DFT results

r2SCAN meta-GGA predicts that the TaW2Ir (001) surface (P4/nmm) (slab: large) has an energy of adsorption of H2O (r²SCAN meta-GGA) of -0.69 eV, an energy of adsorption of NH3 (r²SCAN meta-GGA) of -1.23 eV and an E_ads(H2O) − E_ads(NH3) (r2SCAN) of 0.54 eV.